Calculated properties

## Ta₃Ni₂Pt₃ [#71]
DFT-r2SCAN results
average Bader charge of Ta: 1.33 e
average Bader charge of Ni: -0.26 e
average Bader charge of Pt: -1.15 e

## NiPt₆Al [#69]
DFT-r2SCAN results
average Bader charge of Ni: 0.38 e
average Bader charge of Pt: -0.43 e
average Bader charge of Al: 2.18 e

## Ba2Cu4GaGe3 [P-4m2]
DFT-r2SCAN results
average Bader charge of Ba: 1.23 e
average Bader charge of Cu: -0.24 e
average Bader charge of Ga: -0.02 e
average Bader charge of Ge: -0.49 e

## Cs₂NaAu₂ [#15]
DFT-r2SCAN results
average Bader charge of Cs: 0.66 e
average Bader charge of Na: 0.73 e
average Bader charge of Au: -1.02 e

## CsSbF₆ (cesium hexafluoroantimonate) [#166]
DFT-r2SCAN results
average Bader charge of Cs: 0.97 e
average Bader charge of Sb: 3.40 e
average Bader charge of F: -0.73 e

## CaYCr2O8 [F222]
r2SCAN+U results
average Bader charge of Ca: 1.65 e
average Bader charge of Y: 2.31 e
average Bader charge of Cr: 2.16 e
average Bader charge of O: -1.04 e

## AgCuS2 [Pmmm]
DFT-r2SCAN results
average Bader charge of Ag: 0.49 e
average Bader charge of Cu: 0.66 e
average Bader charge of S: -0.58 e

## Cs3PrEr2Te6 [C2/m]
r2SCAN+rVV10 results
average Bader charge of Cs: 0.75 e
average Bader charge of Pr: 1.79 e
average Bader charge of Er: 1.81 e
average Bader charge of Te: -1.28 e